Calculated properties

r2SCAN meta-GGA predicts that Ca3Pd4Sn4 in I-43m has an ε_2^inter(0.5 eV) of 58, an ε_2^inter(0.75 eV) of 28, an ε_2^inter(1 eV) of 15, an ε_2^inter(1.25 eV) of 22, an ε_2^inter(1.5 eV) of 23 and an ε_2^inter(2 eV) of 14.
r2SCAN meta-GGA predicts that NiRhY in Imma has an ε_2^inter(3 eV) of 15 and an ε_2^inter(5 eV) of 7.5.
r2SCAN meta-GGA predicts that FeHf2Ni in P4/mmm has an ε_2^inter(0.5 eV) of 45, an ε_2^inter(0.75 eV) of 24, an ε_2^inter(1 eV) of 22, an ε_2^inter(1.25 eV) of 21, an ε_2^inter(1.5 eV) of 16 and an ε_2^inter(2 eV) of 15.
r2SCAN meta-GGA gives AgAu5 in P-62m an ε_2^inter(0.5 eV) of 43, an ε_2^inter(0.75 eV) of 10, an ε_2^inter(1 eV) of 4.3, an ε_2^inter(1.25 eV) of 2.5, an ε_2^inter(1.5 eV) of 2.3 and an ε_2^inter(2 eV) of 2.3.
r2SCAN meta-GGA gives Al2LaPd4Y in P-6m2 an ε_2^inter(0.5 eV) of 97, an ε_2^inter(0.75 eV) of 41, an ε_2^inter(1 eV) of 26, an ε_2^inter(1.25 eV) of 14, an ε_2^inter(1.5 eV) of 11 and an ε_2^inter(2 eV) of 6.8.
r2SCAN meta-GGA predicts that Ir2Mg3RhSn3 in P-62m has an ε_2^inter(3 eV) of 9.3 and an ε_2^inter(5 eV) of 8.5.
r2SCAN+rVV10 gives BaGaRh in P4/nmm an ε_2^inter(3 eV) of 8.0 and an ε_2^inter(5 eV) of 3.7.
r2SCAN meta-GGA predicts that LaMgRu in P-62m has an ε_2^inter(0.5 eV) of 67, an ε_2^inter(0.75 eV) of 57, an ε_2^inter(1 eV) of 52, an ε_2^inter(1.25 eV) of 43, an ε_2^inter(1.5 eV) of 37 and an ε_2^inter(2 eV) of 28.